1. α-Ti (#194): PBEsol unit cell volume 33.27 Å³, number of atoms in the cell 2